According to SevenNet-0 (machine-learned potential), barium zinc oxide (Ba6Zn5O15) (#155) has a unit cell volume (hexagonal axes, 78 atoms) of 1229 Å³ and a volume per atom of 15.75 Å³. At the r2SCAN+D3(BJ) level, Bi4Te3 (R-3m) shows a conventional cell volume (hexagonal axes) of 1470 Å³, a number of formula units Z of 6 and a volume per atom of 35.01 Å³. At the r2SCAN level, lead lanthanum tin sulfide (PbLa4SnS8) (#82) shows a unit cell volume of 680.1 Å³ and a number of formula units Z of 2. At the PBEsol+D3 level, rutile SnO2 (#136) shows a cell volume (6 atoms) of 74.69 Å³. At the MACE-MPA-0 (machine-learned potential) level, Ta2VPt (P4/mmm) shows a volume of the unit cell of 65.21 Å³, a number of atoms in the cell of 4 and a volume per atom of 16.30 Å³. At the LAK level, SiC (#51) shows a conventional cell volume of 42.57 Å³, a number of atoms in the cell of 4 and a volume per atom of 10.64 Å³. At the PBE level, intermetallic Ni2AgSn (#225) shows a cell volume of 237.4 Å³, a number of formula units Z of 4 and a volume per atom of 14.84 Å³. At the r2SCAN level, zirconium vanadium copper silicide (ZrVCu2Si4) (#99) shows a unit cell volume of 111.9 Å³, a number of atoms in the cell of 8 and a volume per atom of 13.99 Å³. According to PBE, barium thorium oxide (BaThO3) (#62) has a cell volume V (Z = 4) of 369.6 Å³ and a volume per atom of 18.48 Å³. At the OFR2 level, Mg3CdB8 (P6/mmm) shows a unit cell volume of 119.2 Å³ and a number of formula units Z of 1. According to r2SCAN, intermetallic MnCr2Co5 (#65) has a volume of the unit cell (Z = 2) of 164.2 Å³ and a volume per atom of 10.26 Å³. According to PBEsol, Ca2HgNSb (#123) has a unit cell volume of 105.8 Å³ and a number of atoms in the cell of 5. At the r2SCAN+D3(BJ) level, intermetallic LaAu2ZnGa2 (#164) shows a volume of the unit cell (Z = 1) of 117.9 Å³ and a volume per atom of 19.65 Å³. According to r2SCAN+U, Ca7Mn8Si17O48 (#1) has a unit cell volume (80 atoms) of 935.2 Å³ and a volume per atom of 11.69 Å³. At the r2SCAN+rVV10 level, cadmium selenide (CdSe) (#194) shows a unit cell volume (Z = 2) of 108.2 Å³ and a volume per atom of 27.05 Å³. According to r2SCAN, AgTa4S8 (P63/mmc) has a conventional cell volume of 519.0 Å³, a number of atoms in the cell of 26 and a volume per atom of 19.96 Å³. At the PET-OMAD-S (machine-learned potential) level, PbSnF4 (C2221) shows a cell volume of 420.9 Å³ and a number of formula units Z of 4. According to PBEsol, Nb2WCN2 (#107) has a cell volume V of 126.1 Å³ and a number of formula units Z of 2. According to PBEsol, BeCdSe2 (Pna21) has a volume of the unit cell (Z = 4) of 347.1 Å³ and a volume per atom of 21.70 Å³. According to r2SCAN, RuCu3Zn4 (P4/mmm) has a unit cell volume of 101.5 Å³, a number of formula units Z of 1 and a volume per atom of 12.69 Å³. According to MACE-MPA-0 (machine-learned potential), intermetallic Co2Pd (#164) has a volume of the conventional unit cell of 37.95 Å³ and a number of atoms in the cell of 3. At the r2SCAN+rVV10 level, Sn2TeSe (P21/c) shows a volume of the unit cell of 480.6 Å³ and a number of atoms in the cell of 16. According to r2SCAN, AlInBi4Se8 (P2/m) (remark: doubtful: it relaxed to a cell whose proportions differ from the given one's by over 8%) has a unit cell volume of 386.0 Å³ and a number of formula units Z of 1. According to PET-OMat-S (machine-learned potential), LiLaTi2O6 (I-42m) has a volume of the conventional unit cell (20 atoms) of 230.4 Å³.